PBEsol+DMFT gives a sheet of TiTe2 (P63mc) (1 layer) a Sommerfeld coefficient γ of 4.545 mJ/(mol K²).